First-principles data

Formula & Symmetry & Case & Functional & Remark & Result \\
\hline
Na8CeSi6O18 & R-3m & electrons & r2SCAN with spin–orbit coupling & The undoped crystal's own electrons and holes change the coefficient by 10 μV/K or more up to 10¹⁸ per cm³ at 900 K, and the second set's often at heavier doping and lower temperature too. Those values hang on the gap, and on giving electrons and holes the same relaxation time. r2SCAN usually makes a gap too narrow. HSE06 gives these bands a gap of 3.84 eV; The electrons are so heavy that they may hop rather than move in bands, which the calculation assumes & highest power factor over relaxation time (900 K) 0.0027 ×10¹⁰ W/(m K² s) \\
Pb4Zr3TiO12 & P1 & electrons & r2SCAN with spin–orbit coupling & - & Seebeck coefficient at 600 K (doping 1e+18 per cm³) -705 μV/K; Seebeck coefficient at 600 K (doping 1e+19 per cm³) -507 μV/K; Seebeck coefficient at 600 K (doping 1e+20 per cm³) -313 μV/K; Seebeck coefficient at 600 K (doping 1e+21 per cm³) -138 μV/K \\
AuCs4Br3 & Cmmm, orthorhombic & - & GAM & - & lowest optical phonon at the zone centre (negative if imaginary) 20.51 cm⁻¹; mean electronic relative permittivity 2.729; long-wavelength refractive index (mean over directions) 1.652 \\
Mg2B24C & P-4n2, tetragonal & holes & HSE06 with spin–orbit coupling & - & Seebeck coefficient at 300 K (doping 1e+18 per cm³) 617 μV/K; Seebeck coefficient at 300 K (doping 1e+19 per cm³) 421 μV/K; Seebeck coefficient at 300 K (doping 1e+20 per cm³) 241 μV/K; Seebeck coefficient at 300 K (doping 1e+21 per cm³) 81 μV/K \\
Rb2SnCl6 & Fm-3m & holes & HSE06 with spin–orbit coupling & - & Seebeck coefficient at 300 K (doping 1e+18 per cm³) 717 μV/K; Seebeck coefficient at 300 K (doping 1e+19 per cm³) 519 μV/K; Seebeck coefficient at 300 K (doping 1e+20 per cm³) 324 μV/K; Seebeck coefficient at 300 K (doping 1e+21 per cm³) 138 μV/K \\
K2NaF3 & I4/mmm, tetragonal & - & PET-MAD-S 1.6 (machine-learned potential) & - & volume 16.9 Å³ per atom \\
SnAgLu & P6_3mc, hexagonal & - & HSE06 & - & calculated band gap with spin-orbit coupling 0.00 eV \\
PdSCl2 & P-1, triclinic & - & HSE06 & - & calculated least direct gap 2.62 eV; calculated band gap with spin-orbit coupling 2.54 eV \\